Calculated properties

## SrLi₂PtPb in I4mm, No. 107
MACE-MPA-0 (machine-learned potential) results
unit cell volume (Z = 2): 236.7 Å³

## Zr₄AlCd in P6̄m2, No. 187
DFT-PBEsol results
unit cell volume: 124.2 Å³
number of formula units Z: 1

## BaAg₄As₂ in R3̄m, No. 166
DFT (LDA) results
conventional cell volume (hexagonal axes): 430.4 Å³
number of formula units Z: 3

## ordered SnTe₀.₂₅S₀.₇₅ in Pm, No. 6
optB88-vdW results
volume of the unit cell (8 atoms): 222.2 Å³
volume per atom: 27.77 Å³

## MgAu₂Al in P4/mmm, No. 123
SCAN+rVV10 results
unit-cell volume (Z = 1): 64.36 Å³

## Ca₂Zn₃Ga₄Ge in P4̄m2, No. 115
DFT-r2SCAN results
cell volume: 190.4 Å³
number of formula units Z: 1

## Pt₅Si₃ in C2/m, No. 12
DFT-r2SCAN results
unit cell volume (32 atoms): 538.2 Å³

## In₄PAs₂Sb in Amm2, No. 38
DFT-PBE results
unit-cell volume: 487.7 Å³
number of formula units Z: 2
volume per atom: 30.48 Å³

## AcOsH₅ in Cmcm, No. 63
DFT-r2SCAN results
cell volume V: 302.7 Å³
number of formula units Z: 4

## ScMn₂ in Fd3̄m, No. 227
vdW-DF-cx results
volume of the unit cell: 322.1 Å³
number of atoms in the cell: 24

## EuRhSi in P4/nmm, No. 129
DFT-PBEsol results
volume of the conventional unit cell (Z = 2): 117.8 Å³

## NiO2 in Fm-3m
r²SCAN+rVV10 results
unit cell volume: 100.5 Å³
number of formula units Z: 4

## Ba₂ScAuO₆ in Fm3̄m, No. 225
vdW-DF3-opt1 results
volume of the unit cell: 547.2 Å³
number of atoms in the cell: 40
volume per atom: 13.68 Å³

## NbSb₂ in C2/m, No. 12
PET-OMAD-S (machine-learned potential) results
unit-cell volume: 266.2 Å³
number of formula units Z: 4

## Sc₂TaC₂ in C2/c, No. 15
PET-OMat-S (machine-learned potential) results
unit cell volume (20 atoms): 295.7 Å³

## NiIrSn₈ in C222, No. 21
SevenNet-0 (machine-learned potential) results
unit cell volume (20 atoms): 472.4 Å³